Calculated properties

Compound	Symmetry	Case	Functional	Remark	Result
CsTlTiF6	P312	-	GGA-PBEsol	-	E_f -3.00 eV atom⁻¹
O4Os	I-42m	-	HSE06+BSE	-	excitation energy of the lowest-lying bright excitonic state 2.601 eV
KLaHfTiO6	F-43m	-	TASK	doubtful	mh* (harmonic average over directions) 1.352 m₀
Bi2O5Sr2	P21/m	antisite Sr on the Bi sublattice (SrBi), 2e site (0.62, 0.25, 0.04)	r2SCAN with HSE06 band edges	further charges may be stable	no. of unpaired e⁻ (charge +2) 1; no. of unpaired e⁻ (charge +1) 0.00; no. of unpaired e⁻ (charge -1) 0.00
rock-salt NSc	-	-	DD-RSH-CAM	-	calculated DD-RSH-CAM Eg(min. direct) − Eg(fundamental) 1.07 eV
PtGe2 contact to InGaP2(001)	-	-	r2SCAN with HSE06 band edges	this method failed a lab check: a barrier's change between two contacts on one III–V crystal; this method failed a lab check: a barrier's change between two nitrides or other such compounds on Si or Ge	n-type Schottky barrier 1.04 eV; p-type Schottky barrier 0.69 eV
U4Ru7Ge6	Im-3m	-	r²SCAN	-	total magnetic moment per atom 0.39 Bohr magnetons per atom
NpOs2Si2	I4/mmm	-	HSE06	-	N(E) within ~0.2 eV of EF 0.351 states/eV per atom; degree of spin polarisation around EF 3.62 %; largest local magnetic moment (spin contribution) 3.678 μB
Ba2Cu6GaPt	R-3m	-	r²SCAN	-	Fermi-level density of states g(EF) in the presence of SOC 0.37 per eV per atom
Ag2CuSn	F-43m	-	r²SCAN	-	calculated band-gap energy 0.00 eV
Cu2HgS3SeSn	Cm	missing Se atom (VSe), at the allowed chemical potentials that minimize its formation energy	r2SCAN with HSE06 band edges	-	formation energy at the VBM for charge state 0 0.75 eV; formation energy at the VBM for charge state -1 2.29 eV; formation energy at the VBM for charge state -2 2.55 eV
Sc4InN2S	P-6m2	-	r²SCAN	-	magnitude of the N quadrupole coupling constant 0.080 MHz; highest ν_NQR(N) 0.060 MHz; principal EFG component Vzz at the S site 3.44 ×10²¹ V/m²; EFG asymmetry parameter η at the S site 0.00; magnitude of the S quadrupole coupling constant 5.78 MHz; highest ν_NQR(S) 2.89 MHz
Ge2HfTaV2	P4mm	neutral missing Ta atom (Va_Ta), 24-atom simulation cell, with respect to the elemental phases	r²SCAN	-	defect formation energy 2.74 eV
MoCoGa	I4mm	-	r²SCAN	-	imaginary dielectric function ε2 (interband only) at 3 eV 26; imaginary dielectric function ε2 (interband only) at 5 eV 11
MnRhGeO6	P42nm	-	r2SCAN+U	-	E_hull 37 meV atom⁻¹; crystal density 6.22 g/cm³
Hf3Ru4Sn	Pmmm	119Sn Mössbauer resonance	r²SCAN	-	Sn Mössbauer shift δ (w.r.t. CaSnO3 or SnO2) 1.22 mm/s; ΔEQ(Sn) -0.79 mm/s; principal EFG component Vzz at the Sn site 9.24 ×10²¹ V/m²; EFG asymmetry parameter η at the Sn site 0.39
Co2Ga3Ni	P-3m1	(10-10) facet, film thickness 10.5 Å	HSE06	-	calculated band-gap energy 0.00 eV
BaLa2CuO5	I4/mcm	-	r²SCAN	-	band-gap shift per unit pressure -5.3 meV/GPa; calculated slope of Eg versus the natural logarithm of volume 0.63 eV; calculated direct-gap volume deformation potential aV 0.51 eV; slope of ln(magnetic moment) vs. ln(volume) 0.13; bulk modulus of elasticity 119 GPa
AlHoNi	P-62m	-	r²SCAN	-	bulk modulus 103 GPa
Sr2HfPtO6	C2/m	at 10 GPa	GGA-PBEsol	doubtful	mh* (harmonic average over directions) 3.291 m₀
Ni2RhTe4	Imma	-	r²SCAN	-	real dielectric function ε1(633 nm) -0.75; imaginary part of the dielectric function at 633 nm 17
Mo8TaW2	C2/m	-	r²SCAN	-	hyperbolic bandwidth 0.00 eV; mean interband ε″ (800–2500 nm) 28
Sb3SeZr5	P63/mcm	-	r²SCAN	metallic, and in good metals electrons carry most of the heat	bulk-to-shear modulus ratio 2.33; longitudinal wave velocity 4.91 km/s; S-wave velocity VS 2.56 km/s; Debye-averaged speed of sound 2.87 km/s; Debye temperature 307 K; amorphous limit of the lattice thermal conductivity 0.72 W/(m·K)
Co2N2U	Cmcm	-	r²SCAN	-	maximum local magnetic moment 2.09 μB; Js 0.51 T; unsigned degree of spin polarisation at EF 84 %; energetic preference for ferromagnetism over the lowest-lying alternative ordering -20 meV per magnetic atom